Calculated properties

* tungsten diphosphide (WP2) in C2/m: HSE06 volume of the unit cell 173.3 Å³, number of atoms in the cell 12